r2SCAN+rVV10 predicts that Ba4InI3 in Pm-3m has a magnetic moment of 0.00 μB/formula unit. DFT-r2SCAN predicts that anticotunnite Cs2Se has a magnetic moment of 0.00 μB/formula unit.